Simulation summary

formula  space group  theory  result
TaVO5  Pmn21, orthorhombic  PET-MAD-S 1.6 (machine-learned potential)  conventional cell volume 181.5 Å³; number of atoms in the cell 14
Bi3InTe6  R3m, rhombohedral  HSE06+D3  conventional cell volume (hexagonal axes, 30 atoms) 947.7 Å³; volume per atom 31.59 Å³
Cs2SrOsO6  Fm-3m, cubic  PET-OMat-S (machine-learned potential)  conventional cell volume (40 atoms) 699.4 Å³; volume per atom 17.48 Å³
VTeI  P21/m  r²SCAN+rVV10  conventional cell volume (6 atoms) 174.6 Å³; volume per atom 29.10 Å³
Pb2InTe2Br  Cmcm, orthorhombic  r²SCAN+rVV10  conventional cell volume 785.8 Å³; number of formula units Z 4; volume per atom 32.74 Å³
Ba2ZrGeO6  P4/mmm, tetragonal  PBEsol  conventional cell volume (10 atoms) 133.3 Å³; volume per atom 13.33 Å³
LuNbO3  P1, triclinic  r2SCAN  conventional cell volume (60 atoms) 747.0 Å³
YAlO3  R-3c, rhombohedral  LDA  conventional cell volume (hexagonal axes, 30 atoms) 293.8 Å³